Computed values

Fe1 Ni2 Pt2 in C2/m by r2SCAN+rVV10 → density of states within about 0.4 eV of the Fermi level 1.000 states/eV per atom, spin polarisation near the Fermi level -53.31 %, largest spin moment on one atom 3.110 μB
As3 Ca2 Rh4 Zn1 in P4̄m2 by DFT-r2SCAN → interband ε2 (3 eV) 8.4, interband ε2 (5 eV) 5.6
amorphous SnO₂-ZnO (molar ratio 55:45) by r2SCAN+rVV10 (remark: a learned potential made the glass) → Cahill-Pohl minimum thermal conductivity at 300 K 0.97 W/(m K), Cahill-Pohl minimum thermal conductivity at high temperature 1.1 W/(m K), longitudinal speed of sound 5.26 km/s, transverse speed of sound 2.63 km/s
YAG (Y3Al5O12) in Ia-3d, Al vacancy, site 24d at 0.38 0 0.25 by r2SCAN with HSE06 band edges → transition level above valence band (-2/-3) 3.00 eV, transition level below conduction band (-2/-3) 3.25 eV
Al5 Cu1 Ni2 Ti2 in P4/mbm by EAM (force field) → lowest optical phonon at the zone centre (negative if imaginary) 38.20 cm⁻¹
amorphous Te₃₉Se₃₈Ge₁₂Sn₁₁ by r2SCAN+rVV10 (remark: a learned potential made the glass; this method failed its lab check; its conductivities tend to be low) → Allen-Feldman thermal conductivity at 300 K 0.135 W/(m K), thermal diffusivity at 300 K 0.111 mm²/s
cubic La₂O₃ in Ia3̄, oxygen vacancy, in the growth that favours it most by r2SCAN with HSE06 band edges → formation energy with Fermi level in mid gap -1.66 eV
monoclinic double perovskite La₂MgHfO₆ by DFT-r2SCAN → mean on site force constant (La) 186 N/m, mean on site force constant (Mg) 162 N/m, mean on site force constant (Hf) 402 N/m, mean on site force constant (O) 166 N/m